Calculated properties

r2SCAN+rVV10 predicts that the PbFCl-type NdOCl(001)/hexagonal CaIn2P2(0001) interface has a work of separation of 0.603 J/m², a shortest distance across of 2.64 Å and an interface dipole of -0.269 eV.

r2SCAN+rVV10 predicts that the trigonal BaSb2O6(11-20)/cubic CdS(100) interface has a work of separation of 1.17 J/m², a shortest distance across of 2.13 Å and an interface dipole of -1.06 eV.

r2SCAN+rVV10 gives P63/mcm Y5Si3(10-10) on P63/mmc Tm(10-11) a work of separation of 2.35 J/m², a shortest distance across of 2.82 Å and a contact potential of 1.03 eV.

r2SCAN+rVV10 gives the tetragonal Mo2B(101)/pyrochlore La2Zr2O7(110) interface (remark: this method failed a lab check: work of separation) a work of separation of 1.51 J/m².

r2SCAN+rVV10 predicts that P63/mmc Hf(0001) on P-3m1 NiTe2(0001) has a work of separation of 2.52 J/m², a shortest distance across of 2.78 Å and a contact potential of -0.09 eV.

r2SCAN+rVV10 predicts that the fcc Ag(111)/delafossite PtCoO2(0001) interface has a work of separation of 4.04 J/m², a shortest distance across of 2.82 Å and a contact potential of -0.676 eV.

r2SCAN+rVV10 gives the Fe(110)–MoC(10−11) interface a work of separation of 4.33 J/m², a work of adhesion (at most twice the metal's surface energy) of 4.33 J/m², a contact angle of 58 degrees and a spacing of 2.02 Å.

r2SCAN+rVV10 predicts that the cubic Cs2PbCl6(100)/cubic CuCl(100) interface, coincidence cell 2 has a work of separation of 0.285 J/m², a shortest distance across of 2.23 Å and an interface dipole of -0.212 eV.